According to HSE06, Na3Mn3VSe8 (R-3m) has a calculated band gap of 0.00 eV.